First-principles data

With DFT (r2SCAN), we obtain for a-W$_{65}$Si$_{35}$ (at.%) (remark: a learned potential made the glass; not converged) a Seebeck coefficient (300 K) of -2.6 uV/K.